Crystal, Space group, Case, Functional, Remark, Result
TiTaAuB, Cmcm, -, PBEsol, -, ρ_calc 13.26 g cm⁻³; decomposition energy (negative if stable) 33 meV atom⁻¹; density of states at the Fermi energy 0.37 per eV per atom
NiGeS3, C2/m, electrons, r²SCAN + spin-orbit coupling, "The undoped crystal's own electrons and holes change the coefficient by 10 μV/K or more up to 10¹⁸ per cm³ at 900 K, and the second set's often at heavier doping and lower temperature too. Those values hang on the gap, and on giving electrons and holes the same relaxation time. r2SCAN usually makes a gap too narrow", maximum S²σ/τ at 300 K 12 ×10¹⁰ W/(m K² s); maximum S²σ/τ at 600 K 33 ×10¹⁰ W/(m K² s)
Co2Se, Cmcm, -, r²SCAN+rVV10, -, electric field gradient (EFG) V_zz at selenium nuclei 2.10 ×10²¹ V/m²; η_Q(Se) 0.13
Sr4GeN4, P21/c, -, r2SCAN, -, shear modulus G 34 GPa; modulus of elasticity 88 GPa
B32 LiGa(111) on monoclinic Pt3Si(11-1), -, -, r²SCAN+rVV10, -, ideal work of separation (W_sep) 2.41 J/m^2; shortest nearest-neighbour distance across the interface 2.45 angstrom; ΔΦ (LiGa relative to Pt3Si) -2.42 eV
RhSbS, P213, -, "PBEsol, with the gap widened to HSE06's", -, ε_∞ (scissor-corrected to the HSE06 gap) 17.0; static dielectric constant ε_0 with a scissor correction to the HSE06 gap 23.1
AlAs, -, "K migration by the interstitial mechanism, zinc-blende, charge +1", r2SCAN, -, ΔE_m for three-dimensional migration 1.23 eV
alpha-aluminum(III) oxide, -, (Ca_Al + C_Al) complex, HSE06, another spin is within 0.1 eV, M_tot (q = +3) 3 μ_B
CaTiGeO5, C2/c, -, HSE06, -, formation enthalpy -2.7 eV/atom
"HfO2–SrO glass (58 mol% HfO2, 42 mol% SrO)", -, -, r²SCAN+rVV10, a learned potential made the glass, harmonic c_V at 500 K 0.355 J/g·K; harmonic c_V at 600 K 0.364 J/g·K
BaSrMgSi2O7, P21, "La_Sr defect, in the growth regime where the defect forms most readily", r²SCAN with HSE06 band edges, further charges may be stable, midgap formation energy -1.06 eV
YPtGa3, I4mm, -, r2SCAN, -, calculated band gap 0.0 eV
Heusler ScCu2Al, -, -, r2SCAN, -, "relative increase in electrical resistivity with temperature at 300 K 0.37 % per K; electrical resistivity at 77 K 2.2 uOhm cm; 8 nm wire resistivity at 300 K along the best of three axes 22 uOhm cm; current-weighted electron mean free path at 300 K 10 nm; Drude relaxation time at 300 K 14 fs; κ_e (Wiedemann–Franz, 300 K) 54 W/mK"
ZrNi2B2, Cmc21, -, r2SCAN, -, hyperbolic bandwidth 0.00 eV; average interband contribution to Im(ε) in the 800–2500 nm range 38
SnGe2As3, C2/m, -, r²SCAN+rVV10, -, average volume of tin atoms by Bader partitioning 24.1 Å3; average volume of germanium atoms by Bader partitioning 20.6 Å3; average volume of arsenic atoms by Bader partitioning 28.5 Å3
Y5BiP6, C2/m, -, r2SCAN, -, single-crystal elastic constant C44 74.9 GPa; single-crystal elastic constant C55 74.9 GPa; single-crystal elastic constant C66 61.1 GPa; single-crystal elastic constant C15 -19.3 GPa; single-crystal elastic constant C25 19.5 GPa; single-crystal elastic constant C35 -0.1 GPa
RbMnTe2, I-4m2, -, r²SCAN+rVV10, -, calculated full band gap of the gapped spin channel 1.90 eV
β-(Al0.375Ga0.625)2O3/β-Ga2O3 heterojunction (substrate: β-Ga2O3(001)), -, -, a dielectric-dependent hybrid + spin-orbit coupling, -, barrier height for electrons going from β-(Al0.375Ga0.625)2O3 to β-Ga2O3 -0.633 eV; calculated band gap E_g of β-(Al0.375Ga0.625)2O3 5.714 eV; calculated band gap E_g of β-Ga2O3 5.041 eV
Ba3PdIn, C2/m, -, r2SCAN, -, number of electrons in occupied 5p states per Ba atom 6.0; normalized first moment of the occupied Ba 5p projected density of states about E_F -14.24 eV; number of electrons in occupied 4d states per Pd atom 9.7; normalized first moment of the occupied Pd 4d projected density of states about E_F -2.60 eV; number of electrons in occupied 5s states per In atom 1.7; normalized first moment of the occupied In 5s projected density of states about E_F -4.92 eV
LaMnFeCrN4, Pmm2, -, r²SCAN+rVV10, -, mean atomic volume 11 Å³/atom
C4H7K3O12P2, P-1, -, r²SCAN+rVV10, -, single-crystal elastic constant C24 0.4 GPa; single-crystal elastic constant C25 -2.2 GPa; single-crystal elastic constant C26 -5.3 GPa; single-crystal elastic constant C34 2.3 GPa; single-crystal elastic constant C35 7.0 GPa; single-crystal elastic constant C36 -4.5 GPa
Sr2FeRhO6, R-3, -, r²SCAN+U, -, avg. on-site spring constant k of Sr 88 N/m; avg. on-site spring constant k of Fe 191 N/m; avg. on-site spring constant k of Rh 587 N/m; avg. on-site spring constant k of O 160 N/m
CuFeF6, R-3, -, r²SCAN+U, -, rate of change of the top mode's frequency with pressure 1.2 cm-1/GPa; Gruneisen parameter of the highest phonon mode 0.06; minimum mode Grüneisen parameter γ_min (ω ≥ 50 cm-1) -0.16; incompressibility 29 GPa
C6H3KN2O4, Cc, -, r²SCAN+rVV10, -, K_0 32 GPa
Ni5InSi, P4/mmm, -, r2SCAN, "metallic, and in good metals electrons carry most of the heat", B/G 2.83; longitudinal wave velocity 5.62 km/s; shear wave velocity 2.76 km/s; mean acoustic wave velocity 3.10 km/s; Debye temperature T_D 398 K; minimum lattice thermal conductivity κ_min 1.2 W/mK
film of Zr5Si3 on CdTe(001), -, -, r²SCAN with HSE06 band edges, this method failed a lab check: a barrier's change between two contacts on one III–V crystal; this method failed a lab check: a barrier's change between two nitrides or other such compounds on Si or Ge, Φ_Bn 0.350 eV; Φ_Bp 0.893 eV
YScO4, Cm, ε_biax = +2% in the (010) plane, PBEsol, -, lowest zone-centre optic mode frequency (negative when imaginary) 159.5 1/cm; mean electronic dielectric constant ε_∞ 4.580; long-wavelength index of refraction (isotropic average) 2.140
V4MnGa, P4/mmm, -, r2SCAN, -, net spin moment 0.0 μ_B/atom
Al0.8125Ga0.1875N/Al0.5Ga0.5N on AlN(0001), -, -, HSE06 + spin-orbit coupling, -, barrier height for electrons going from Al0.8125Ga0.1875N to Al0.5Ga0.5N -0.449 eV; calculated band gap E_g of Al0.8125Ga0.1875N 5.18 eV; calculated band gap E_g of Al0.5Ga0.5N 4.37 eV
ordered CdTe0.75Se0.25, P-43m, -, r²SCAN+rVV10 and r²SCAN, signs depend on the cell's orientation, piezo coefficient d14 -5.6 pC/N
ordered Hf0.5Zr0.5Al, Amm2, -, r2SCAN, -, shortest Al–Al distance 2.63 angstrom; Hf–Al nearest-neighbor distance 2.87 angstrom; Zr–Al nearest-neighbor distance 2.88 angstrom
ordered Ba0.8Sr0.2O, I4/m, -, PBE0, without LO-TO splitting, ω_max(Γ) 311 1/cm